Crystal; Space group; Functional; Result
Al2Fe7La3; R-3m; DFT-r2SCAN; "Al-site Vzz -2.16 ×10²¹ V/m²; EFG asymmetry (Al) 0.00; Al quadrupolar coupling constant CQ (absolute value) 7.66 MHz; highest ν_NQR(Al) 2.30 MHz"
PdNi2La2; P4/mbm; DFT-r2SCAN; "La-site Vzz -8.03 ×10²¹ V/m²; EFG asymmetry (La) 0.87; La quadrupolar coupling constant CQ (absolute value) 40.0 MHz; highest ν_NQR(La) 7.87 MHz; Ni-site Vzz 6.37 ×10²¹ V/m²; EFG asymmetry (Ni) 0.10"
Sc4SnBiO; Cmcm; DFT-r2SCAN; "O-site Vzz 3.34 ×10²¹ V/m²; EFG asymmetry (O) 0.02; O quadrupolar coupling constant CQ (absolute value) 2.07 MHz; highest ν_NQR(O) 0.619 MHz"
Mo2Mn5SiB2; P4/mbm; DFT-r2SCAN; "B-site Vzz -0.43 ×10²¹ V/m²; EFG asymmetry (B) 0.32; B quadrupolar coupling constant CQ (absolute value) 0.419 MHz; highest ν_NQR(B) 0.213 MHz"
KWO8P2; P21/c; r2SCAN+U; "K-site Vzz 2.08 ×10²¹ V/m²; EFG asymmetry (K) 0.15; K quadrupolar coupling constant CQ (absolute value) 3.03 MHz; highest ν_NQR(K) 1.52 MHz; W-site Vzz -3.85 ×10²¹ V/m²; EFG asymmetry (W) 0.26"
InMg2; Pmmn; DFT-r2SCAN; "In-site Vzz 11.5 ×10²¹ V/m²; EFG asymmetry (In) 0.46; In quadrupolar coupling constant CQ (absolute value) 214 MHz; highest ν_NQR(In) 35.0 MHz"
AuY4CSb; Cmcm; DFT-r2SCAN; "C-site Vzz 0.78 ×10²¹ V/m²; EFG asymmetry (C) 0.49; Sb-site Vzz -10.1 ×10²¹ V/m²; EFG asymmetry (Sb) 0.00; Sb quadrupolar coupling constant CQ (absolute value) 133 MHz; highest ν_NQR(Sb) 39.8 MHz"
AuNiNb; C2/m; DFT-r2SCAN; "Nb-site Vzz 1.14 ×10²¹ V/m²; Nb quadrupolar coupling constant CQ (absolute value) 8.80 MHz; highest ν_NQR(Nb) 1.38 MHz; Ni-site Vzz 2.49 ×10²¹ V/m²; EFG asymmetry (Ni) 0.33"
HgBaCs2Br6; P21/c; r2SCAN+rVV10; "Cs-site Vzz -2.80 ×10²¹ V/m²; EFG asymmetry (Cs) 0.83; Cs quadrupolar coupling constant CQ (absolute value) 0.232 MHz; highest ν_NQR(Cs) 0.046 MHz; Ba-site Vzz 1.60 ×10²¹ V/m²; EFG asymmetry (Ba) 0.78"
Zr2(PO4)3; Pbcn; DFT-r2SCAN; "Zr-site Vzz 2.69 ×10²¹ V/m²; EFG asymmetry (Zr) 0.63; Zr quadrupolar coupling constant CQ (absolute value) 11.5 MHz; highest ν_NQR(Zr) 3.22 MHz"
PdPt3Si2; Pmc21; DFT-r2SCAN; "Pd-site Vzz -2.44 ×10²¹ V/m²; Pd quadrupolar coupling constant CQ (absolute value) 38.9 MHz; highest ν_NQR(Pd) 11.4 MHz"
MgSr3Ge2O8; C2/c; DFT-r2SCAN; "Mg-site Vzz 1.11 ×10²¹ V/m²; EFG asymmetry (Mg) 0.49; Mg quadrupolar coupling constant CQ (absolute value) 5.33 MHz; highest ν_NQR(Mg) 1.53 MHz; Ge-site Vzz -6.52 ×10²¹ V/m²; EFG asymmetry (Ge) 0.70"
C10H23N2O2PS2; P-1; r2SCAN+rVV10; "P-site Vzz -4.52 ×10²¹ V/m²; EFG asymmetry (P) 0.05"
NbEu2CaO6; P21/c; DFT-r2SCAN; "Ca-site Vzz -1.10 ×10²¹ V/m²; EFG asymmetry (Ca) 0.50; Ca quadrupolar coupling constant CQ (absolute value) 1.08 MHz; highest ν_NQR(Ca) 0.226 MHz; Nb-site Vzz -2.59 ×10²¹ V/m²; EFG asymmetry (Nb) 0.81"
MoSn2KF8; P-1; r2SCAN+U; "Mo-site Vzz -4.94 ×10²¹ V/m²; EFG asymmetry (Mo) 0.21; Mo quadrupolar coupling constant CQ (absolute value) 2.63 MHz; highest ν_NQR(Mo) 0.782 MHz"
NbTa2Sc3C6; C2/m; DFT-r2SCAN; "Ta-site Vzz -7.68 ×10²¹ V/m²; EFG asymmetry (Ta) 0.02; Ta quadrupolar coupling constant CQ (absolute value) 589 MHz; highest ν_NQR(Ta) 126 MHz; Nb-site Vzz -3.00 ×10²¹ V/m²; EFG asymmetry (Nb) 0.04"
ordered WTe0.5S1.5; P-6m2; r2SCAN+rVV10; "Te-site Vzz -12.9 ×10²¹ V/m²; EFG asymmetry (Te) 0.00"
SnIn4Mg7; P-3m1; DFT-r2SCAN; "Sn-site Vzz -20.0 ×10²¹ V/m²; EFG asymmetry (Sn) 0.00"
Ga5Pd; P21/m; DFT-r2SCAN; "Pd-site Vzz 1.74 ×10²¹ V/m²; EFG asymmetry (Pd) 0.67; Pd quadrupolar coupling constant CQ (absolute value) 27.8 MHz; highest ν_NQR(Pd) 7.77 MHz"
Sc3NpB4O12; R3; r2SCAN+U; "Sc-site Vzz -1.72 ×10²¹ V/m²; EFG asymmetry (Sc) 0.16; Sc quadrupolar coupling constant CQ (absolute value) 9.16 MHz; highest ν_NQR(Sc) 1.96 MHz"
Ga3Pt2RuSc3; P-62m; DFT-r2SCAN; "Sc-site Vzz -1.34 ×10²¹ V/m²; EFG asymmetry (Sc) 0.70; Sc quadrupolar coupling constant CQ (absolute value) 7.13 MHz; highest ν_NQR(Sc) 1.45 MHz; Ru-site Vzz 10.3 ×10²¹ V/m²; EFG asymmetry (Ru) 0.00"
ThAgKS3; Cmcm; r2SCAN+rVV10; "K-site Vzz -0.089 ×10²¹ V/m²; EFG asymmetry (K) 0.70; K quadrupolar coupling constant CQ (absolute value) 0.129 MHz; highest ν_NQR(K) 0.070 MHz; Ag-site Vzz -4.26 ×10²¹ V/m²; EFG asymmetry (Ag) 0.01"
Y3RhIrPtZn3; P-6; DFT-r2SCAN; "Y-site Vzz 3.02 ×10²¹ V/m²; EFG asymmetry (Y) 0.73; Rh-site Vzz -1.10 ×10²¹ V/m²; EFG asymmetry (Rh) 0.00; Zn-site Vzz -2.22 ×10²¹ V/m²; EFG asymmetry (Zn) 0.58"
C13H13BrN2O5; P21; r2SCAN+rVV10; "Br-site Vzz 72.1 ×10²¹ V/m²; EFG asymmetry (Br) 0.02; Br quadrupolar coupling constant CQ (absolute value) 538 MHz; highest ν_NQR(Br) 269 MHz"